{"formula": "MgPo", "sg": "F-43m", "xc": "r²SCAN+rVV10", "me* (DOS) [m₀]": 0.11, "electron effective density of states (Nc) at 300 K [per cm³]": 9.8e+17, "energy separation to the next conduction band [eV]": 3.78, "effective hole mass [m₀]": 0.83, "valence-band density-of-states effective mass [m₀]": 3.0, "Nv at 300 K [per cm³]": 1.3e+20}
{"formula": "cubic titanium(IV) sulfide", "case": "biaxial ε∥ = +1%, (110) plane", "xc": "PBEsol", "energy relative to the unstrained structure [meV per atom]": 1.031, "average in-plane stress (tensile positive) [GPa]": 1.106}
{"formula": "Ca2PdAu3", "sg": "No. 25", "xc": "r²SCAN", "incompressibility [GPa]": 66}
{"formula": "TiPtSe4", "sg": "No. 12", "case": "two-dimensional crystal, 1 ML", "xc": "rVV10", "cleavage energy Ecl [J m⁻²]": 0.5}
{"formula": "SrCuO2", "sg": "Cmcm", "xc": "r²SCAN", "longest center-to-vertex distance in the O coordination polyhedron [Å]": 1.958}
{"formula": "Y3Au2In", "sg": "No. 123", "case": "biaxial ε∥ = -1%, (100) plane", "xc": "PBEsol", "lowest zone-center optical phonon frequency (negative if imaginary) [cm-1]": 47.47}
{"formula": "AmTa4O11", "sg": "No. 182", "xc": "r²SCAN", "enthalpy of formation [eV atom⁻¹]": -3.2}
{"formula": "Sr2Sn3Bi3", "sg": "No. 189", "xc": "r²SCAN+rVV10", "imaginary dielectric function ε2 (interband only) at 3 eV": 22, "imaginary dielectric function ε2 (interband only) at 5 eV": 4.5}